Simulation summary

SrGaNbO5 in #15 by DFT (r2SCAN) -> conventional cell volume 436.8 Å³, number of atoms in the cell 32, volume per atom 13.65 Å³
Ac2S2Te in P-3m1 by SOGGA -> conventional cell volume (5 atoms) 158.2 Å³
RuRhGa2 in P4/mmm by DFT (r2SCAN) -> conventional cell volume (4 atoms) 53.91 Å³, volume per atom 13.48 Å³
YAgSnTe3 in #11 by DFT (PBEsol) -> conventional cell volume (Z = 2) 348.6 Å³, volume per atom 29.05 Å³
Mg2Zr5O12 in #1 by DFT (r2SCAN) -> conventional cell volume (Z = 1) 219.8 Å³
Ba4Mg3Li in #123 by hybrid DFT (HSE06) -> conventional cell volume (Z = 1) 341.9 Å³
ScZr2P2 in #127 by DFT (r2SCAN) -> conventional cell volume (Z = 2) 179.3 Å³
MgSc2TaS6 in #74 by DFT (r2SCAN) -> conventional cell volume 1719 Å³, number of formula units Z 8, volume per atom 21.49 Å³
VBrF in #166 by r2SCAN+rVV10 -> conventional cell volume (hexagonal axes, Z = 6) 320.6 Å³
LiSmMo2O8 in #13 by DFT (r2SCAN) -> conventional cell volume 298.1 Å³, number of formula units Z 2
Sr2BiFeO6 in #225 by MACE-MPA-0 (machine-learned potential) (remark: not the ground state) -> conventional cell volume 554.5 Å³, number of formula units Z 4
NiAu in #166 by DFT (r2SCAN) (remark: doubtful) -> conventional cell volume (hexagonal axes, 6 atoms) 85.90 Å³
pyrite-type OsSe2 by DFT (PBE) -> conventional cell volume 216.3 Å³, number of atoms in the cell 12, volume per atom 18.03 Å³
Nb4InAlC2 in #187 by DFT (r2SCAN) -> conventional cell volume 121.4 Å³, number of atoms in the cell 8
La5RuSe4 in #87 by hybrid DFT (HSE06) -> conventional cell volume 572.2 Å³, number of atoms in the cell 20
Ca2In2S5 in #62 by DFT (r2SCAN) -> conventional cell volume 820.4 Å³, number of atoms in the cell 36, volume per atom 22.79 Å³